DFT results

Be2Co3Sc (space group No. 191) by PBE -> maximum local moment m_max 0.88 Bohr magnetons, J_s 0.38 T, absolute value of the spin polarization at E_F 64 %, E(lowest non-FM order) − E(FM) 8 meV per magnetic atom
MoAgCs2F6 (space group No. 225) by r2SCAN+U -> maximum local moment m_max 1.75 Bohr magnetons, J_s 0.19 T, E(lowest non-FM order) − E(FM) 0.0 meV per magnetic atom
YMnCo4 (space group Cmmm) by r²SCAN -> maximum local moment m_max 3.48 Bohr magnetons, J_s 1.32 T, absolute value of the spin polarization at E_F 64 %, E(lowest non-FM order) − E(FM) 52 meV per magnetic atom
Cu2Li4Na3Br11 (space group No. 2) by r²SCAN (remark: the magnetic order is undecided) -> maximum local moment m_max 0.50 Bohr magnetons, J_s 0.05 T, E(lowest non-FM order) − E(FM) 0.0 meV per magnetic atom
ULi2S2 (space group No. 139) by PBE -> maximum local moment m_max 2.72 Bohr magnetons, J_s 0.51 T, absolute value of the spin polarization at E_F 77 %, E(lowest non-FM order) − E(FM) 3 meV per magnetic atom
NbPtAl2 (space group Fm-3m) by PBE -> maximum local moment m_max 0.85 Bohr magnetons, J_s 0.26 T, absolute value of the spin polarization at E_F 42 %, E(lowest non-FM order) − E(FM) 3 meV per magnetic atom
ReBaRaO4 (space group No. 129) by r²SCAN -> maximum local moment m_max 1.24 Bohr magnetons, J_s 0.00 T, E(lowest non-FM order) − E(FM) -353 meV per magnetic atom
U5N4S (space group No. 166) by r²SCAN (remark: the magnetic order is undecided) -> maximum local moment m_max 1.74 Bohr magnetons, J_s 0.18 T, absolute value of the spin polarization at E_F 4 %, E(lowest non-FM order) − E(FM) -21 meV per magnetic atom
Mn3CoTe4 (space group No. 111) by r2SCAN+rVV10 (remark: the magnetic order is undecided) -> maximum local moment m_max 4.22 Bohr magnetons, J_s 0.00 T
EuPF7 (space group No. 146) by r2SCAN+rVV10 (remark: the magnetic order is undecided) -> maximum local moment m_max 6.80 Bohr magnetons, J_s 0.75 T, E(lowest non-FM order) − E(FM) 0.0 meV per magnetic atom
UAsP (space group No. 129) by r²SCAN -> maximum local moment m_max 1.80 Bohr magnetons, J_s 0.00 T, absolute value of the spin polarization at E_F 0.0 %, E(lowest non-FM order) − E(FM) -10 meV per magnetic atom
MoTaSrBaO6 (space group No. 216) by r2SCAN+rVV10 -> maximum local moment m_max 1.45 Bohr magnetons, J_s 0.00 T, E(lowest non-FM order) − E(FM) -151.8 meV per magnetic atom
WMnMg2O6 (space group No. 146) by r2SCAN+U -> maximum local moment m_max 4.09 Bohr magnetons, J_s 0.00 T, E(lowest non-FM order) − E(FM) -3 meV per magnetic atom
WNpUB6 (space group No. 183) by r²SCAN -> maximum local moment m_max 2.46 Bohr magnetons, J_s 0.00 T, absolute value of the spin polarization at E_F 0.0 %, E(lowest non-FM order) − E(FM) -8 meV per magnetic atom
FeMnF4 (space group No. 10) by r2SCAN+U -> maximum local moment m_max 4.22 Bohr magnetons, J_s 0.77 T, E(lowest non-FM order) − E(FM) -10.6 meV per magnetic atom
TcMnI2Br4 (space group No. 5) by r2SCAN+U -> maximum local moment m_max 4.53 Bohr magnetons, J_s 0.00 T, E(lowest non-FM order) − E(FM) -15.2 meV per magnetic atom
MoBaF4 (space group No. 140) by r2SCAN+U (remark: the magnetic order is undecided) -> maximum local moment m_max 2.23 Bohr magnetons, J_s 0.43 T, E(lowest non-FM order) − E(FM) 0.0 meV per magnetic atom
Mn2Mg8Si5 (space group No. 87) by r2SCAN+rVV10 -> maximum local moment m_max 4.00 Bohr magnetons, J_s 0.00 T, E(lowest non-FM order) − E(FM) -198 meV per magnetic atom
Ni3VMg2Sb3 (space group No. 156) by PBE -> maximum local moment m_max 1.18 Bohr magnetons, J_s 0.00 T, absolute value of the spin polarization at E_F 0.0 %, E(lowest non-FM order) − E(FM) -22 meV per magnetic atom
Zn3Ir2U (space group No. 191) by PBE -> maximum local moment m_max 1.62 Bohr magnetons, J_s 0.21 T, absolute value of the spin polarization at E_F 51 %, E(lowest non-FM order) − E(FM) 20 meV per magnetic atom
Tc2V3F15 (space group No. 9) by r2SCAN+U -> maximum local moment m_max 2.07 Bohr magnetons, J_s 0.09 T, E(lowest non-FM order) − E(FM) -76.8 meV per magnetic atom
MnBF5 (space group No. 2) by r2SCAN+U -> maximum local moment m_max 4.24 Bohr magnetons, J_s 0.00 T, E(lowest non-FM order) − E(FM) -4.2 meV per magnetic atom
TaAgCl7 (space group No. 2) by r2SCAN+rVV10 -> maximum local moment m_max 0.38 Bohr magnetons, J_s 0.00 T, E(lowest non-FM order) − E(FM) -2 meV per magnetic atom
MoF3 (space group No. 221) by PBE -> maximum local moment m_max 1.59 Bohr magnetons, J_s 0.00 T, E(lowest non-FM order) − E(FM) -237.1 meV per magnetic atom [expt.: MoF3 (distorted ReO3 type, R-3c): ordered moment 3 μB (for Mo)]
InPt4Eu (space group No. 216) by r²SCAN -> maximum local moment m_max 6.67 Bohr magnetons, J_s 0.70 T, absolute value of the spin polarization at E_F 52 %, E(lowest non-FM order) − E(FM) 10 meV per magnetic atom
Fe3Co3O8 (space group No. 12) by r²SCAN -> maximum local moment m_max 3.78 Bohr magnetons, J_s 0.08 T, E(lowest non-FM order) − E(FM) -251 meV per magnetic atom
Mn5MgO8 (space group No. 119) by r2SCAN+U -> maximum local moment m_max 4.01 Bohr magnetons, J_s 0.37 T, E(lowest non-FM order) − E(FM) -43 meV per magnetic atom
EuGe (space group No. 62) by PBE -> maximum local moment m_max 6.77 Bohr magnetons, J_s 1.59 T, absolute value of the spin polarization at E_F 84 %, E(lowest non-FM order) − E(FM) 27 meV per magnetic atom
Gd4Ni3Ru3Ga2 (space group C2/m) by r²SCAN -> maximum local moment m_max 7.14 Bohr magnetons, J_s 1.59 T, absolute value of the spin polarization at E_F 25 %
MnKN2 (space group No. 62) by r²SCAN -> maximum local moment m_max 0.93 Bohr magnetons, J_s 0.00 T, absolute value of the spin polarization at E_F 0.0 %, E(lowest non-FM order) − E(FM) -20 meV per magnetic atom
Ni3YSi2 (space group No. 191) by r²SCAN -> maximum local moment m_max 0.23 Bohr magnetons, J_s 0.11 T, absolute value of the spin polarization at E_F 4 %, E(lowest non-FM order) − E(FM) 2 meV per magnetic atom
SnGaIrEu (space group No. 38) by LDA -> maximum local moment m_max 6.62 Bohr magnetons, J_s 0.99 T, absolute value of the spin polarization at E_F 44 %, E(lowest non-FM order) − E(FM) 6 meV per magnetic atom